Simulation summary

Crystal	Symmetry	Case	Theory	Remark	Result
SnSiSe3	P21/c	Al incorporated on the Si sublattice	r2SCAN+rVV10 with HSE06 band edges	further charges may be stable	transition level above valence band (0/-1) 0.26 eV; transition level below conduction band (0/-1) 1.95 eV
β-B2O3	-	vacant O site, Wyckoff site 4a, x = 0, y = 0.25, z = 0.93	r2SCAN with HSE06 band edges	further charges may be stable	transition level above valence band (+2/0) 3.66 eV; transition level below conduction band (+2/0) 6.98 eV; transition level above valence band (0/-1) 7.03 eV; transition level below conduction band (0/-1) 3.61 eV